According to r2SCAN, monoclinic BaU2S5 (P21/c) has a theoretical smallest direct gap of 0.42 eV and a bandgap calculated with spin–orbit coupling (SOC) of 0.28 eV.
According to PBEsol+SOC, tetragonal PuIr2Si2 (P4/nmm) (remark: not the ground state) has a magnetization M of 0.89 μ_B/atom.
At the DD-RSH-CAM level, Cu3TaS3Te (R3m) (+3.38% shear strain between [0001] and [1-100]) shows a theoretical smallest valence-to-conduction band gap at the same k-point of 3.520 eV.
According to rSCAN, cubic perovskite BaNbO3 (Pm-3m) has a theoretical band gap of 0.00 eV.
At the r2SCAN+rVV10 with HSE06 band edges level, Mg on Te's site in MgMoTeO6 (P21212) (remark: further charges may be stable) shows an unpaired electron number in the q = 0 state of 0.00, an unpaired electron number in the q = -1 state of 1 and an unpaired electron number in the q = -2 state of 0.00.
At the r2SCAN + SOC level, RbPaV2O8 (P-3m1) shows a SOC-corrected r2SCAN band gap of 3.41 eV.
At the r2SCAN level, a (101)-oriented surface of tetragonal Zr4CN (I41md) (top layer half a layer of N, then Zr and Zr2C) shows a work function of 3.93 eV.
At the r2SCAN with HSE06 band edges level, a manganese substitutional on gallium in CuAu-ordered Ga2AsP (in the growth that favours it most) shows an energy of formation for net charge -2 with the electron chemical potential at the VBM of 3.74 eV.
At the r2SCAN, against HSE06's band edges level, V on Sc's site in Sc2S3 (Fddd) shows a donor level below the CBM of 1.45 eV, an acceptor ionization energy of 1.39 eV and a min(E_T − E_V, E_C − E_T) for the deepest defect level of 0.61 eV.
According to r2SCAN, YAl (Cmcm) has a square root of the a-axis mean-square displacement of Y at 298 K of 0.092 Å, a u_rms(Y) along b at 298 K of 0.086 Å, a 298 K rms displacement ⟨u_c²⟩^(1/2) of yttrium atoms of 0.097 Å, a square root of the a-axis mean-square displacement of Al at 298 K of 0.102 Å, a u_rms(Al) along b at 298 K of 0.092 Å and a 298 K rms displacement ⟨u_c²⟩^(1/2) of aluminum atoms of 0.086 Å.
At the r2SCAN level, orthorhombic AgMnTaS4 (Imma) shows an elastic shear modulus of 19.5 GPa, a Young's modulus of 53.6 GPa, a Poisson ratio (ν) of 0.37, a mass density of 5.46 g/cm³, a modulus of hydrostatic compression of 68.9 GPa and a universal elastic anisotropy index of 1.7.
At the r2SCAN level, B on Ge's site next to a vacancy of Si in zinc-blende SiGe (F-43m) (an ordered alloy) shows a binding energy of the complex (B_Ge^{-1} + V_Si^{+1} → (B_Ge–V_Si)^{0}, positive if bound) of 0.22 eV, a binding energy of the complex (B_Ge^{-1} + V_Si^{0} → (B_Ge–V_Si)^{-1}, positive if bound) of 0.01 eV and a binding energy of the complex (B_Ge^{-1} + V_Si^{-1} → (B_Ge–V_Si)^{-2}, positive if bound) of -0.43 eV.
At the r2SCAN level, rhombohedral KZr4Se8 (R-3m) shows a phonon-limited resistivity at 300 K along the most conductive direction (r2SCAN, with any spin-orbit correction) of 82.06 micro-ohm cm.
At the r2SCAN level, CaPdPtGe2 (P4/nmm) shows a principal EFG component V_zz at the Ca site of 0.92 ×10²¹ V/m², an EFG asymmetry parameter η at the Ca site of 0.00, a magnitude of e²qQ/h at the Ca site of 0.904 MHz, a maximum calcium nuclear quadrupole resonance (NQR) frequency of 0.194 MHz, a principal EFG component V_zz at the Pd site of 4.48 ×10²¹ V/m² and an EFG asymmetry parameter η at the Pd site of 0.00.
According to r2SCAN, triclinic Ge3Si13 (P1) has a C24 of -6.5 GPa, a C25 of 9.0 GPa, a C26 of 11.2 GPa, a C34 of 9.3 GPa, a C35 of 3.6 GPa and a C36 of -7.1 GPa.
According to r2SCAN+rVV10, BaN (Cmmm) has a per-atom electron population of the occupied Ba(5p) states of 6.0, a barycentre of the filled part of the Ba 5p band referenced to the Fermi energy of -13.87 eV, a per-atom electron population of the occupied N(2p) states of 3.7 and a barycentre of the filled part of the N 2p band referenced to the Fermi energy of -5.26 eV.
At the HSE06 level, monoclinic ZrGeF6 (P2/c) shows a theoretical band gap of the monolayer of 6.18 eV.
At the r2SCAN + SOC level, monoclinic Zn2Sn2Sb3As (C2) (remark: The undoped crystal's own electrons and holes change the coefficient by 10 μV/K or more up to 10¹⁸ per cm³ at 300 K, up to 10¹⁹ at 600 K and up to 10²⁰ at 900 K, and the second set's often at heavier doping and lower temperature too. Those values, of which some even have their sign reversed, hang on the gap, and on giving electrons and holes the same relaxation time. r2SCAN usually makes a gap too narrow. HSE06 gives these bands a gap of 0.35 eV) shows a Seebeck coefficient α at 600 K without doping of -90 μV K⁻¹ and a Seebeck coefficient α at 900 K without doping of -76 μV K⁻¹.
At the r2SCAN level, a (01-12)-oriented surface of rhombohedral LiAgF2 (R-3m) shows a VBM depth below vacuum of 6.13 eV.
According to r2SCAN, Nb2Ru5SiB2 (P4/mbm) has a per-atom electron population of the occupied B(2p) states of 2.4 and a barycentre of the filled part of the B 2p band referenced to the Fermi energy of -4.56 eV.
At the r2SCAN+rVV10 level, rhombohedral Tl3UPu3Te8 (R-3m) shows a magnetization M of 0.00 μ_B/atom.
At the HSE06 level, tetragonal Ag3Co (I4/mmm) (remark: not the ground state; doubtful: differences from other cells or methods may come from unequal k-meshes, smearings or other settings; without LO-TO splitting) shows a highest optical phonon frequency at Γ of 174 cm^-1.
Experimentally, Na2In2GeSe6 (Cc) has a band gap of 2.47 eV (monoclinic). At the MS2 level, monoclinic Na2In2GeSe6 (Cc) shows a theoretical smallest direct gap of 2.01 eV.
At the PBEsol level, Ag2ZnSiSeS3 (P1) shows an incompressibility of 67 GPa.